When Ni4BP (P4/mmm) is calculated with SevenNet-l3i5 (machine-learned potential), the unit cell volume (Z = 1) is 63.38 Å³ and the volume per atom is 10.56 Å³.
We ran MACE-MPA-0 (machine-learned potential) on TaTi3Zn2Si2 (Fmm2, No. 42) and found that its unit cell volume is 479.1 Å³ and its number of atoms in the cell is 32.
We ran GGA-PBEsol on ZrTiGe2O8 (I-4, No. 82) and found that its unit cell volume is 237.6 Å³ and its number of formula units Z is 2.
When HfTi2 (C2/m, No. 12) is calculated with r²SCAN, the unit cell volume is 228.1 Å³, the number of formula units Z is 4 and the volume per atom is 19.01 Å³.
We ran r²SCAN+D3(BJ) on Ti3S2Se4 (P3m1) and found that its unit cell volume (9 atoms) is 187.9 Å³.
We ran GGA-PBEsol on LiAgZnGeTe4 (I-4, No. 82) and found that its unit cell volume (16 atoms) is 465.8 Å³.
When B2 FeAl is calculated with r²SCAN+rVV10, the unit cell volume (Z = 1) is 25.00 Å³.
We ran r²SCAN on TaCoRh (C2/m, No. 12) and found that its unit cell volume is 165.0 Å³, its number of atoms in the cell is 12 and its volume per atom is 13.75 Å³.
We ran rMS-RPBEl on TiAg2Al (P4/mmm, No. 123) and found that its unit cell volume (4 atoms) is 66.79 Å³.
When ScTaMoIr (F-43m) is calculated with PET-OMat-S (machine-learned potential), the unit cell volume is 267.5 Å³ and the number of atoms in the cell is 16.
When ScPdGa (Pnma) is calculated with r²SCAN, the unit cell volume (12 atoms) is 207.1 Å³ and the volume per atom is 17.26 Å³.
We ran r²SCAN+D3(BJ) on Cu2GaAl2 (P-3m1, No. 164) and found that its unit cell volume (5 atoms) is 71.56 Å³.
We ran GGA-PBEsol on Cd7S2SeTe4 (R3m, No. 160) and found that its unit cell volume (hexagonal axes, Z = 3) is 1018 Å³.
We ran HSE on KMg4Sb3 (R-3m, No. 166) and found that its unit cell volume (hexagonal axes) is 733.5 Å³ and its number of atoms in the cell is 24.
When NbV (Pm-3m) is calculated with GGA-PBEsol, the unit cell volume is 30.62 Å³ and the number of atoms in the cell is 2.
We ran r²SCAN+U on ZnCo3Fe7GeO16 (Cm, No. 8) and found that its unit cell volume (Z = 2) is 601.4 Å³.